We ran DFT (r2SCAN) on YCo$_{2}$B$_{6}$ [Immm] and found that its electrons per atom (filled shells, Y 4d) is 2.0, its band centre from the Fermi level (filled shells, Y 4d) is -4.51 eV, its electrons per atom (filled shells, Co 3d) is 7.8, its band centre from the Fermi level (filled shells, Co 3d) is -2.72 eV, its electrons per atom (filled shells, B 2p) is 2.6 and its band centre from the Fermi level (filled shells, B 2p) is -5.50 eV.